Computed values

| Compound | Space group | Case | Method | Remark | Result |
|---|---|---|---|---|---|
| Mo$_{3}$Ga(110)/Ag(110) junction | - | - | r2SCAN+rVV10 | - | work of separation 3.41 J/m2; shortest interatomic distance across the interface 2.68 Å; Φ(Mo$_{3}$Ga) − Φ(Ag) -0.23 eV |
| triclinic Mg$_{2}$SnVO$_{6}$ | P1 | - | r2SCAN+U | - | magnitude of the V spin magnetic moment with spin-orbit coupling 0.77 μB; total spin moment (SOC included) 1.00 μB per formula unit |
| rhombohedral La$_{9}$InGe$_{3}$S$_{21}$ | R3 | - | r2SCAN meta-GGA | - | conduction-band effective mass parallel to the ab plane 1.7 mₑ; c-axis electron effective mass 0.70 mₑ |
| monoclinic CaAu$_{6}$ | C2/c | (11$\bar{2}$)-oriented surface | r2SCAN meta-GGA | - | work function 4.72 eV |
| cubic Fe$_{2}$InGe | Fm$\bar{3}$m | - | r2SCAN meta-GGA | not the ground state | density of states within about 0.2 eV of the Fermi energy 0.937 states/eV per atom; mean Fermi speed 2.970 10⁵ m/s; spin polarization P close to the Fermi level -72.86 %; largest atomic spin magnetic moment 2.411 μB |
| monoclinic K$_{2}$UTiS$_{6}$ | Cm | - | r2SCAN meta-GGA | - | modulus of the titanium nuclear quadrupole coupling e²Qq/h 6.53 MHz; highest Ti NQR frequency 1.30 MHz |
| rhombohedral CdPbF$_{6}$ | R$\bar{3}$ | - | PET-MAD-S 1.6 (machine-learned potential) | without LO-TO splitting | highest optical phonon frequency at Γ 546 cm⁻¹ |
| alpha-hafnium oxide phosphate | - | - | r2SCAN shifted to the HSE06 gap | - | energy at which direct absorption first reaches 1 per micrometre 7.06 eV; theoretical absorption threshold measured from the band-gap energy 0.28 eV; energy at which direct absorption first reaches 10 per micrometre 7.21 eV; α$_{dir}$(589 nm) 0.00 per μm; ideal solar cell efficiency η (thickness L = 0.5 μm, direct absorption) 0.0 % |